DFT results

r2SCAN predicts that Pd2Ta3 [I4/mmm, tetragonal] has an energy above the ground-state hull of 2 meV atom⁻¹, a crystal binding energy relative to isolated atoms of 6.72 eV/atom, a N(EF) of 0.66 per eV per atom, a bare linear specific-heat coefficient γb of 7.80 mJ/(mol K²), a mass per unit volume of 15.03 g cm⁻³ and a DFT+SOC formation energy of -0.309 eV/atom.

PBEsol+DMFT at 600 K with a fixed double counting predicts that Fe9Al13Ge2 [C2/m] (double counting: fixed, bands: pbesol, kelvin: 600) has a magnetic-ion character at the poorer band edge in DMFT, set to 0 if gapless or if a wide band determines the gap of 0.00 % and an electronic heat capacity coefficient by DMFT of 14 mJ/(mol K²).

r2SCAN gives Ga2NiAc [Cmmm, orthorhombic] an energy above the ground-state hull of 14 meV atom⁻¹, a crystal binding energy relative to isolated atoms of 4.06 eV/atom, a N(EF) of 0.68 per eV per atom, a bare linear specific-heat coefficient γb of 6.44 mJ/(mol K²), a mass per unit volume of 8.36 g cm⁻³ and a DFT+SOC formation energy of -0.601 eV/atom.

r2SCAN predicts that CaMgGa2Al2 [P-3m1] has an energy above the ground-state hull of 74 meV atom⁻¹, a crystal binding energy relative to isolated atoms of 3.05 eV/atom, a N(EF) of 0.38 per eV per atom, a bare linear specific-heat coefficient γb of 5.46 mJ/(mol K²) and a mass per unit volume of 3.57 g cm⁻³.

r²SCAN, harmonic gives Hg2Ti [P-3m1, trigonal] an edge wavenumber ratio ν_high/ν_low for the first gap in the r2SCAN lattice vibration spectrum (1 in the absence of a gap) of 1, a r2SCAN zero-point vibrational energy of 18.7 meV atom⁻¹ and a DFT (r2SCAN) vibrational entropy at T = 298 K of 142.8 J/(mol K).

PBEsol+DMFT predicts that V5Te4 [I4/m, tetragonal] (shear strain of +2.25% between the [001] and [110] directions) has a γel of 32.265 mJ/(mol K²).

r2SCAN gives Pt5Ca2Si3 [Ibam, orthorhombic] an energy above the ground-state hull of 17 meV atom⁻¹, a crystal binding energy relative to isolated atoms of 5.67 eV/atom, a N(EF) of 0.52 per eV per atom, a bare linear specific-heat coefficient γb of 12.3 mJ/(mol K²), a mass per unit volume of 10.63 g cm⁻³ and a DFT+SOC formation energy of -0.989 eV/atom.

r²SCAN+rVV10 predicts that amorphous Al52B48 oxynitride with 24% N (remark: a learned potential made the glass) has a S_vib(300 K) of 1.41 k_B per atom and a zero-point energy of 112 meV atom⁻¹.